First-principles data

Crystal, Space group, Method, Remark, Result
MoS8Sn2W, "P3m1, trigonal", rev-vdW-DF2, -, conventional cell volume 240.7 Å³; number of atoms in the cell 12; volume per atom 20.06 Å³
BaNi2P2, "I4/mmm, tetragonal", PBEsol, -, conventional cell volume (10 atoms) 176.5 Å³
AlGaLa2O6, "P2_1/c, monoclinic", HSE06, -, conventional cell volume 225.8 Å³; number of formula units Z 2; volume per atom 11.29 Å³
La3LuSe6, "Pnnm, orthorhombic", r2SCAN+D4, -, conventional cell volume 1086 Å³; number of formula units Z 4
CoMg5, "P4/mmm, tetragonal", SCAN, -, conventional cell volume (Z = 1) 114.1 Å³
Bi2SeSn, "P2_1/m, monoclinic", r2SCAN+rVV10, -, conventional cell volume 248.6 Å³; number of formula units Z 2
Pd2PtSe6, "R-3, rhombohedral", r2SCAN+rVV10, -, conventional cell volume (hexagonal axes) 544.6 Å³; number of formula units Z 3
NbW4, "I4/m, tetragonal", r2SCAN, -, conventional cell volume (10 atoms) 162.5 Å³
Ti2SiSb3, P-4m2, r2SCAN, -, conventional cell volume (Z = 1) 119.1 Å³
AuMoZr2, "P4/mmm, tetragonal", PBEsol, -, conventional cell volume (Z = 1) 74.50 Å³; volume per atom 18.63 Å³
K3BaTa2W2O12, Pn-3m, r2SCAN, -, conventional cell volume 506.8 Å³; number of formula units Z 2
As3Cr3La, "P2_1/m, monoclinic", r2SCAN+rVV10, -, conventional cell volume (Z = 2) 265.9 Å³
Al4CoCuTi4, "Amm2, orthorhombic", SevenNet-l3i5 (machine-learned potential), -, conventional cell volume 295.1 Å³; number of formula units Z 2
Cl6InMnV, "P312, trigonal", PBEsol, -, conventional cell volume 228.7 Å³; number of atoms in the cell 9
AsB4N2P, "Pmm2, orthorhombic", LDA, -, conventional cell volume 70.87 Å³; number of atoms in the cell 8
Li2S6Sc2Zr, "C2/m, monoclinic", r2SCAN, -, conventional cell volume 434.1 Å³; number of formula units Z 2; volume per atom 19.73 Å³
Mo3S7SeV, "P3m1, trigonal", LDA, doubtful, conventional cell volume 202.7 Å³; number of atoms in the cell 12; volume per atom 16.89 Å³
AgAuEu2Sb2, "P-6m2, hexagonal", r2SCAN, -, conventional cell volume (6 atoms) 162.2 Å³
CdS2SeTeZn3, "Pmm2, orthorhombic", LDA, -, conventional cell volume (8 atoms) 179.4 Å³
As2Cs4CuIn, "C2/m, monoclinic", PET-OMAD-S (machine-learned potential), -, conventional cell volume (16 atoms) 555.3 Å³
LaPdCu4, F-43m, r2SCAN, -, conventional cell volume 368.4 Å³; number of atoms in the cell 24
Au5Hf, "Cmmm, orthorhombic", PET-OMat-S (machine-learned potential), -, conventional cell volume (12 atoms) 220.7 Å³
Cl9Cs3LiV2, "C2/m, monoclinic", r2SCAN+U+rVV10, -, conventional cell volume 758.7 Å³; number of formula units Z 2; volume per atom 25.29 Å³
GaInS2, "P-6m2, hexagonal", r2SCAN+D3(BJ), -, conventional cell volume (8 atoms) 190.9 Å³; volume per atom 23.86 Å³
HLuTe, "P-6m2, hexagonal", r2SCAN+D4, -, conventional cell volume (3 atoms) 54.36 Å³; volume per atom 18.12 Å³
Si2Ta2V, "P4/mbm, tetragonal", r2SCAN-L, -, conventional cell volume (Z = 2) 148.7 Å³; volume per atom 14.87 Å³
CaO2Sr, "I4_1/amd, tetragonal", vdW-DF-C09, -, conventional cell volume (16 atoms) 243.9 Å³; volume per atom 15.24 Å³
CrV3, "Fm-3m, cubic", r2SCAN, -, conventional cell volume 203.0 Å³; number of formula units Z 4
C7H8BrCuNO, "P-1, triclinic", r2SCAN+rVV10, -, conventional cell volume 386.5 Å³; number of atoms in the cell 38
Pb3Bi, Pm-3m, r2SCAN, -, conventional cell volume 126.8 Å³; number of atoms in the cell 4
Cd2SeTe, R3m, PBEsol, -, conventional cell volume (hexagonal axes) 745.3 Å³; number of atoms in the cell 24; volume per atom 31.05 Å³
BiF5Sr, "Immm, orthorhombic", PET-MAD-S 1.6 (machine-learned potential), -, conventional cell volume (14 atoms) 296.5 Å³